Q: What does HSEsol give for tetragonal tungsten monoboride?
A: The computed band gap is 0.00 eV.
Measurements on it find a band gap of 0 eV (a metal, no gap).